DFT results

orthorhombic SrLaZn4 (#47) | r2SCAN | formation energy: -0.30 eV/atom
TiRh3 on diamond(001) | r²SCAN with HSE06 band edges (remark: this method failed its lab check) | electron barrier: 4.35 eV | hole barrier: 0.95 eV